Crystal	Space group	experimental value	Theory	Isochoric heat capacity CV at T = 50 K [J/(mol K)]	Isochoric heat capacity CV at T = 100 K [J/(mol K)]	Isochoric heat capacity CV at T = 200 K [J/(mol K)]	Isochoric heat capacity CV at T = 298 K [J/(mol K)]	Isochoric heat capacity CV at T = 600 K [J/(mol K)]	Isochoric heat capacity CV at T = 1000 K [J/(mol K)]
La(H2PO2)3	P-1	-	r²SCAN	48	109	168	208	291	342
Sr2FePtO6	P21/c	-	r2SCAN+U	38	100	172	205	236	244
monoclinic Cu2SiS3	-	-	r²SCAN	34.2	71.4	113.4	130.2	144.0	147.6
Ag3TaTe2Se2	Cmm2	-	r2SCAN+rVV10	91.2	150.4	184.0	192.0	197.6	199.2
Al8C3N4	R-3m	-	r²SCAN	8	54	164	238	328	357
CaTaF7	P21/m	-	r²SCAN	36.9	87.3	153.0	183.6	212.4	219.6
pyrochlore Y2Mn2O7	-	-	r2SCAN+U	21	68	155	204	253	266
Ru-1212 (Sr2GdCu2RuO8)	P4/mbm	-	r²SCAN	55	140	242	288	332	343
Mg30CdZnO32	P4/mmm	-	r²SCAN	38	288	877	1190	1478	1549
CaSc2O4	Pnma	-	r²SCAN	9.8	45.5	107.1	136.5	163.1	170.1
GaCrV3Se8	R3m	-	r²SCAN	84	199	281	303	318	322
Li2GeO3	Cmc21	-	r²SCAN	9.6	33.6	78.6	105.6	135.6	144.0
Ag2GeTeO6	R3	-	r²SCAN	49	91	153	191	231	242
Ba3MgPtO6	R-3c	-	r²SCAN	51	114	194	229	261	270
Ba2CaCu3F14	C2/c	-	r²SCAN	90	220	370	430	480	492
K3NaW2O8	C2/c	-	r²SCAN	99	176	246	280	323	339
AgBiCu2F8	I422	-	r²SCAN	73	152	233	264	289	295
Sr2ZnPtO6	R-3	-	r²SCAN	48	109	177	208	237	245
SrLa2Se4	I-42d	-	r2SCAN+rVV10	73.5	134.4	163.1	169.4	173.6	174.3
Sn3PS4F3	R3	-	r²SCAN	89	157	220	244	266	272
Zn5Se4S	R3m	-	r²SCAN	77	158	218	234	246	248
C9H9Br2CuN2	C2/m	-	r2SCAN+rVV10	76	124	184	237	366	453
Cs2VF4	I4/mmm	-	r2SCAN+U	52.5	102.2	145.6	159.6	170.8	172.9
CrTiSbO6	P42nm	-	r2SCAN+U	11.7	48.6	118.8	160.2	204.3	216.9
KAuS	Cmcm	-	r2SCAN+rVV10	34.8	52.8	66.3	70.5	73.8	74.4
Zn3Mn9O16	P-4m2	-	r2SCAN+U	59	196	414	532	650	680
Mg2InSbN4	Pmn21	-	r²SCAN	20.0	53.6	111.2	145.6	182.4	192.8
zinc blende BeO	-	BeO (P63mc): heat capacity = 25 J/(mol K) (293 K)	r²SCAN	0.2	2.6	13.6	24.8	40.8	46.4
CsAu3Se2	P-3m1	-	r2SCAN+rVV10	91.8	121.8	140.4	145.2	148.8	149.4
ScP5	P21/m	-	r²SCAN	17.4	56.4	105.0	125.4	142.8	147.0
Be2GeSiAs4	I-4	-	r²SCAN	34.4	82.4	140.0	166.4	189.6	196.0
C16H12N2O2	P-1	-	r2SCAN+rVV10	54	106	189	278	490	624